Calculations on MnRu2Zn (space group P4/mmm) with r2SCAN yield a largest local spin moment inside an integration sphere of 3.16 Bohr magnetons. With r2SCAN, we obtain for Pd1 Ti1 Zn1 (space group No. 107) a largest local spin moment inside an integration sphere of 0.52 Bohr magnetons. Calculations on V3OF11 (space group Pc) with r2SCAN+U+rVV10 yield a largest local spin moment inside an integration sphere of 0.75 Bohr magnetons, an average spin splitting within 1 eV below the valence band maximum of 0.014 eV and an average spin splitting within 1 eV above the conduction band minimum of 0.006 eV. With r2SCAN, we obtain for PuRu2Si2 (space group I4/mmm) a largest local spin moment inside an integration sphere of 4.84 Bohr magnetons. With r2SCAN+rVV10, we obtain for Cl6 Cs2 Cu1 Na1 (space group No. 225) a largest local spin moment inside an integration sphere of 0.83 Bohr magnetons. Calculations on Ba2 N1 Np1 O3 (space group No. 71) with r2SCAN yield a largest local spin moment inside an integration sphere of 1.91 Bohr magnetons. Calculations on As2 Fe1 Ti6 (space group No. 189) with r2SCAN yield a largest local spin moment inside an integration sphere of 0.78 Bohr magnetons. Calculations on Ca1 O6 Ru2 (space group No. 162) with r2SCAN yield a largest local spin moment inside an integration sphere of 1.43 Bohr magnetons.